V$_{2}$NiO$_{6}$ [P4$_{2}$/mnm]
functional: r²SCAN+U
total spin moment per formula unit: 0.00 μB

TiFeTe [F-43m]
functional: r²SCAN+rVV10
total spin moment per formula unit: 0.00 μB

MnCd2Bi3S6 [C2/m]
functional: DFT-r2SCAN
remark: not the ground state
total spin moment per formula unit: 2.94 μB

Pt$_{6}$Mn$_{5}$Sb$_{5}$ [I-4]
functional: DFT-r2SCAN
total spin moment per formula unit: 22.22 μB